Calculated properties

- orthorhombic KH2AsO4: r²SCAN magnetic moment per formula unit 0.00 μB
- V5Ru6Rh (space group Immm): r²SCAN magnetic moment 0.00 μB per formula unit
- Li6CaCd2O6 (space group R-3): r²SCAN magnetic moment 0.00 μB per formula unit
- Y3Te4 (space group Cmmm): r²SCAN total magnetic moment 0.00 μB/formula unit